HfFe4As2 in P4_2/mnm
functional: r²SCAN
electric field gradient (EFG) V_zz at arsenic nuclei: -1.41 ×10²¹ V/m²
As-site field-gradient asymmetry parameter: 0.39
As NQCC (absolute value): 10.6 MHz
position of the highest-frequency peak in the arsenic NQR spectrum: 5.42 MHz

ZrTiNb4Cd2 in P-4m2, superlattice with a 1 + 1 repeat
functional: PBEsol
transverse elastic wave velocity in the polycrystal: 2.192 km s⁻¹
Debye characteristic temperature from elastic data: 279.5 K